According to r2SCAN+rVV10, Ga2 Se1 Te2 in #166 (remark: doubtful: it relaxed to a cell whose proportions differ from the given one's by over 8%) has a lowest optical phonon at the zone centre (negative if imaginary) of -102.4 cm⁻¹.
According to HISS, WFe3 in Pm-3m has a net magnetic moment of 2.69 μB/atom.
According to MS0, Nb2Rh2TlSb in I-42d has a computed smallest direct gap of 0.688 eV.
According to r2SCAN meta-GGA, Cu2ZnSiTe2Se2 in C2 has a volume of 23.8 Å³/atom.
At the r2SCAN+rVV10 shifted to the HSE06 gap level, C13H14N4O4 in #2 shows a computed onset above band gap of 0.50 eV, an onset of direct absorption at 10 per μm of 4.08 eV, a direct absorption at 589 nm of 0.00 per μm and an efficiency of an ideal solar cell 0.5 μm thick by direct absorption of 3.8 %.
According to r2SCAN meta-GGA, Er1 In1 Ni1 in #189 has a wavelength (dip in reflectance) of 460 nm and a reflectance (dip in reflectance) of 48 %.
According to r2SCAN meta-GGA, MnCoPtAl in F-43m has an elastic constant (C11) of 254 GPa, an elastic constant (C12) of 153 GPa and an elastic constant (C44) of 129 GPa.
At the r2SCAN+rVV10 level, Sr2Ag4BiSb3 in P-4m2 shows an interband ε2 (0.5 eV) of 31, an interband ε2 (0.75 eV) of 17, an interband ε2 (1 eV) of 8.5, an interband ε2 (1.25 eV) of 6.1, an interband ε2 (1.5 eV) of 4.9 and an interband ε2 (2 eV) of 12.
At the r2SCAN with HSE06 band edges level, Zr_{Lu} in strontium lutetium oxide in #62 (site 4c at 0.08 0.25 0.89, in the growth that favours it most) (remark: further charges may be stable) shows a formation energy with Fermi level at valence band top (charge +1) of -3.98 eV and a formation energy with Fermi level at valence band top (charge 0) of 0.64 eV.
According to r2SCAN+D3(BJ)-ATM, Na2ZrF6 in P-62m has a lowest optical phonon at the zone centre (negative if imaginary) of 63.91 cm⁻¹, a mean electronic relative permittivity of 2.341, a long-wavelength refractive index (mean over directions) of 1.530 and a birefringence (extraordinary less ordinary index) of 0.049.
According to r2SCAN meta-GGA, Ni2 Pd2 Sb4 Zr3 in #6 has a states at the Fermi level per eV per atom of its element (Zr 4d) of 0.53, a states at the Fermi level per eV per atom of its element (Ni 3d) of 0.31, a states at the Fermi level per eV per atom of its element (Pd 4d) of 0.13, a states at the Fermi level per eV per atom of its element (Sb 5s) of 0.012 and a states at the Fermi level per eV per atom of its element (Sb 5p) of 0.12.
At the r2SCAN meta-GGA level, Pd3Pt2Sb in Cmmm shows a resistivity times mean free path along worst axis of 12.8 ×10⁻¹⁶ Ω m².
According to r2SCAN+rVV10, the (100) facet of As1 Au2 Ba1 Sb1 in #11 (Sb-terminated, with BaAuAs beneath) has an outer atoms move out from slab middle (Sb) of 0.16 Å.
At the r2SCAN+rVV10 level, NiPt5Te12 in C2/m shows an electrons per atom (filled shells, Ni 3d) of 8.8, a band centre from the Fermi level (filled shells, Ni 3d) of -2.62 eV, an electrons per atom (filled shells, Pt 5d) of 8.8, a band centre from the Fermi level (filled shells, Pt 5d) of -4.36 eV, an electrons per atom (filled shells, Te 5s) of 1.9 and a band centre from the Fermi level (filled shells, Te 5s) of -11.91 eV.
At the r2SCAN+rVV10 level, the (10-1) facet of B2 Fe5 in #15 shows a work function of 4.06 eV.
According to r2SCAN+rVV10, Ag2 Eu1 Se4 Si1 in #23 has an electron density of states mass of 0.24 m_e, an effective density of conduction states at 300 K of 3e+18 per cm³, a distance to the next conduction band of its spin of 0.26 eV, a hole mass of 46 m_e, a hole density of states mass of 8.2 m_e and an effective density of valence states at 300 K of 5.8e+20 per cm³.
According to r2SCAN meta-GGA, RbNpO4 in P21/c has an energy above hull of 26 meV/atom, a cohesive energy of 5.36 eV/atom, a density of 6.14 g/cm³ and a formation energy with spin-orbit coupling of -2.662 eV/atom.
At the DFT-LDA level, Cd1 Zr2 in #139 shows a volume of 20.8 Å³/atom.
At the r2SCAN meta-GGA level, Mo3 Ti5 in #25 shows a permittivity at 633 nm (ε1) of -1.0 and a permittivity at 633 nm (ε2) of 25.
At the HSE06 hybrid DFT level, ω-tungsten diboride shows a lowest optical phonon at the zone centre (negative if imaginary) of 94.91 cm⁻¹.
At the DFT (PBEsol) level, Cd1 In1 Li1 Se3 in #8 (remark: doubtful) shows a mean electronic relative permittivity of 6.665 and a long-wavelength refractive index (mean over directions) of 2.582.
According to r2SCAN shifted to the HSE06 gap, CaAlSiH in P3m1 has a refractive index at 589 nm (across c) of 4.58 and a refractive index at 589 nm (along c) of 4.11.
At the r2SCAN+U level, NiCo(PO4)2 in P21/m shows an electrons per atom (filled shells, Ni 3d) of 8.0, a band centre from the valence band top (filled shells, Ni 3d) of -3.24 eV, an electrons per atom (filled shells, Co 3d) of 6.8, a band centre from the valence band top (filled shells, Co 3d) of -4.71 eV, an electrons per atom (filled shells, P 3p) of 1.0 and a band centre from the valence band top (filled shells, P 3p) of -5.15 eV.
At the HSE06 hybrid DFT level, the (001) surface of BaWS4 in P21/c (ending in S over S and S, from the bulk band edges) shows a surface electron affinity of 4.23 eV.